r2SCAN meta-GGA run on Sc2Mn12Si7 (P-6) finished: conventional cell volume = 296.1 Å³, number of formula units Z = 1
r2SCAN+U run on LaCo2CmO6 (Pmc21) finished: unit-cell volume (20 atoms) = 220.8 Å³, volume per atom = 11.04 Å³